Calculations on BaBeSiO4 (Cm) with DFT-r2SCAN (remark: signs depend on the cell's orientation) yield an e$_{11}$ component of the piezoelectric stress tensor of 0.63 C/m², an e$_{12}$ component of the piezoelectric stress tensor of 0.36 C/m², an e$_{13}$ component of the piezoelectric stress tensor of -0.16 C/m², an e$_{15}$ component of the piezoelectric stress tensor of 0.24 C/m², an e$_{24}$ component of the piezoelectric stress tensor of -0.86 C/m² and an e$_{26}$ component of the piezoelectric stress tensor of -0.64 C/m². Calculations on BaAu2SnS4 (C2221) with r2SCAN+rVV10 and r2SCAN (remark: signs depend on the cell's orientation) yield an e$_{14}$ component of the piezoelectric stress tensor of 0.05 C/m², an e$_{25}$ component of the piezoelectric stress tensor of 0.06 C/m² and an e$_{36}$ component of the piezoelectric stress tensor of -0.07 C/m². With r2SCAN+U and HSE06, we obtain for Al9CrO12(BO3)2 (P1) (remark: signs depend on the cell's orientation) an e$_{11}$ component of the piezoelectric stress tensor of 0.02 C/m², an e$_{12}$ component of the piezoelectric stress tensor of -0.01 C/m², an e$_{13}$ component of the piezoelectric stress tensor of 0.01 C/m², an e$_{14}$ component of the piezoelectric stress tensor of -0.01 C/m², an e$_{15}$ component of the piezoelectric stress tensor of 0.01 C/m² and an e$_{16}$ component of the piezoelectric stress tensor of 0.03 C/m². With r2SCAN+rVV10 and r2SCAN, we obtain for tetragonal SrCuPS$_4$ (I$\bar{4}$) (remark: signs depend on the cell's orientation) an e$_{14}$ component of the piezoelectric stress tensor of -0.08 C/m², an e$_{15}$ component of the piezoelectric stress tensor of 0.02 C/m², an e$_{31}$ component of the piezoelectric stress tensor of -0.43 C/m² and an e$_{36}$ component of the piezoelectric stress tensor of -0.77 C/m². Calculations on tetragonal barium triselenide (P$\bar{4}$2$_1$m) with r2SCAN+rVV10 and r2SCAN (remark: signs depend on the cell's orientation) yield an e$_{14}$ component of the piezoelectric stress tensor of -0.16 C/m² and an e$_{36}$ component of the piezoelectric stress tensor of -0.26 C/m². Calculations on SrAsO3 (P1) with DFT-r2SCAN (remark: signs depend on the cell's orientation) yield an e$_{11}$ component of the piezoelectric stress tensor of -0.17 C/m², an e$_{12}$ component of the piezoelectric stress tensor of -0.03 C/m², an e$_{13}$ component of the piezoelectric stress tensor of -0.08 C/m², an e$_{14}$ component of the piezoelectric stress tensor of 0.22 C/m², an e$_{15}$ component of the piezoelectric stress tensor of -0.21 C/m² and an e$_{16}$ component of the piezoelectric stress tensor of 0.01 C/m². Calculations on BaAgPdF6 (P1) with r2SCAN and HSE06 (remark: signs depend on the cell's orientation) yield an e$_{31}$ component of the piezoelectric stress tensor of -0.12 C/m², an e$_{32}$ component of the piezoelectric stress tensor of 0.19 C/m², an e$_{33}$ component of the piezoelectric stress tensor of -0.21 C/m², an e$_{34}$ component of the piezoelectric stress tensor of 0.14 C/m², an e$_{35}$ component of the piezoelectric stress tensor of 0.03 C/m² and an e$_{36}$ component of the piezoelectric stress tensor of -0.01 C/m².